Crystal  Space group  Functional  Result
Cs2Na2SeIBr  I4mm  r2SCAN  cell volume (14 atoms) 643.4 Å³
AlSc3N4  P-43m  PBE  cell volume 108.8 Å³; number of formula units Z 1
AlGa4Co  I4/mcm  r2SCAN  cell volume (Z = 4) 368.2 Å³
Ba2SbVO6  Fm-3m  PET-OMat-S (machine-learned potential)  cell volume 555.2 Å³; number of formula units Z 4; volume per atom 13.88 Å³
Gd2CSe  P63/mmc  PBE  cell volume 169.2 Å³; number of atoms in the cell 8; volume per atom 21.15 Å³
Lu4Sb3Se  Cmmm  r2SCAN  cell volume (Z = 2) 425.6 Å³
Au3POSe3  Cm  r2SCAN  cell volume 394.9 Å³; number of atoms in the cell 16
PtPaGe  Pnma  r2SCAN  cell volume 237.5 Å³; number of atoms in the cell 12; volume per atom 19.79 Å³
VNiPt3  C2/c  r2SCAN  cell volume 279.4 Å³; number of atoms in the cell 20; volume per atom 13.97 Å³
PtIn2  Fm-3m  PBE+SOC  cell volume (12 atoms) 270.9 Å³
W4Ta3La7O30  P-1  HSE06  cell volume (44 atoms) 580.4 Å³
Al4Co5Si  P4/mmm  PBEsol  cell volume 110.9 Å³; number of atoms in the cell 10
D022 tantalum trialuminide  I4/mmm  PBE  cell volume 127.2 Å³; number of atoms in the cell 8
PtRuP  F-43m  BLYP  cell volume (Z = 4) 188.6 Å³; volume per atom 15.71 Å³
alpha-GeTe  R3m  PBE  cell volume (hexagonal axes) 167.7 Å³; number of formula units Z 3
MnNaCsAs2O6  P21/c  r2SCAN+U  cell volume (Z = 4) 814.4 Å³
IrB (iridium monoboride)  P-6m2  HSEsol  cell volume (2 atoms) 20.91 Å³; volume per atom 10.45 Å³
Ba2TiPbO6  P4/mmm  PBE  cell volume 147.9 Å³; number of formula units Z 1
Fe3ErN4  P21  r2SCAN  cell volume (16 atoms) 196.0 Å³; volume per atom 12.25 Å³
3R-copper aluminum oxide  -  PBE  cell volume (hexagonal axes, 12 atoms) 123.1 Å³
AlNdCaO4  Cmcm  r2SCAN  cell volume 328.4 Å³; number of atoms in the cell 28; volume per atom 11.73 Å³
Hg4NaCs7Ge4Te16  C2  HSEsol  cell volume 2359 Å³; number of atoms in the cell 64; volume per atom 36.86 Å³
TaNaOCl4  C2/m  HSE06+D3  cell volume (14 atoms) 326.9 Å³
orthorhombic calcium fluoride  -  PBEsol  cell volume (12 atoms) 146.3 Å³; volume per atom 12.19 Å³